Calculated properties

[r²SCAN+rVV10 with HSE06 band edges] MgSe2 (110) [Pa-3] grown on Si3Ge (112) [P-4m2] [diamond structure (110)]: valence band offset of the film with respect to the substrate = -1.05 eV, conduction band offset of the film with respect to the substrate = 0.790 eV
[Tersoff (force field)] wurtzite ZnO (P63mc, #186), +1.5% shear, axes [1-100] and [11-20]: lowest optical-branch frequency at the BZ center (negative for an imaginary mode) = 115.7 cm^-1
[r²SCAN+U] monoclinic Pu2ICl3 (C2/m, #12): magnetization = 0.60 T
[r²SCAN] V2FeRh (P4/mmm): average Bader volume per V atom = 10.2 Å^3, average Bader volume per Fe atom = 14.2 Å^3, average Bader volume per Rh atom = 18.2 Å^3